Computed values

orthorhombic MgScTiCSn (space group Pmmm, #47), uniaxially strained by +0.75% along [010] / PBEsol+DMFT / electronic heat capacity coefficient γ: 9.130 mJ/(mol K²)